Calculated properties

Formula, Space group, Case, Method, Result
K3Co2F7, C2, -, r2SCAN+U and HSE06, elastic constant (C11) 106 GPa; elastic constant (C12) 36.5 GPa; elastic constant (C13) 39.0 GPa; elastic constant (C22) 119 GPa; elastic constant (C23) 34.6 GPa; elastic constant (C33) 117 GPa
Sc8As3Te4S, R-3m, -, r2SCAN, quadrupole coupling size (S) 0.625 MHz; highest NQR line (S) 0.313 MHz
antifluorite dimagnesium silicide, -, copper interstitial, "the study of a defect (r2SCAN, against HSE06's band edges)", "defect's formation energy in mid-gap, under the growth that favours it 1.35 eV; interstitial's formation energy in mid-gap, from its element 1.07 eV"
SrIrO3, R-3c, -, r2SCAN, density 8.87 g/cm³
SbP5, Cm, -, r2SCAN and r2SCAN+rVV10, refractive indices for light polarised (at θ = 21° from z and φ = 0° from x) 3.186; refractive indices for light polarised (along b) 3.529; refractive indices for light polarised (at θ = 69° from z and φ = 180° from x) 3.687
KGaH3BP2O10, C2/c, -, HSE06, calculated band gap 7.13 eV
gadolinium monosilicide, Pnma, -, r2SCAN, absorption of a small sphere in water (400 to 700 nm) 13 μm²/μm³; absorption of a small sphere in water (700 to 1350 nm) 5.8 μm²/μm³
HgInSbTe, I2_12_12_1, -, r2SCAN, volume 35.8 Å³ per atom
ErIr3B2, P6/mmm, -, r2SCAN, states at the Fermi level 0.28 per eV per atom
RuV3S6, P6_322, -, r2SCAN, states at the Fermi level per eV per atom of its element (Ru 4d) 0.54; states at the Fermi level per eV per atom of its element (V 3d) 0.38; states at the Fermi level per eV per atom of its element (S 3p) 0.086
MgPd2Ga, Fm-3m, -, MS1, density of states within about 0.2 eV of the Fermi level 0.390 states/eV per atom; mean Fermi velocity 8.728 10⁵ m/s
VTeSe4, C2/m, -, r2SCAN+rVV10, layer work function 5.54 eV; layer net moment 1.09 μB per formula unit; layer thickness between outermost nuclei 3.11 Å; layer spacing in the crystal 6.07 Å; shortest contact between layers 3.65 Å